Calculated properties

At the r2SCAN+rVV10 level, MnNb3S6 (P6_322, no. 182) shows a magnetic moment of 4.27 μB/formula unit.
At the r2SCAN+rVV10 level, Hg9O8Cl2 (P-1, no. 2) shows a magnetic moment of 0.00 μB/formula unit.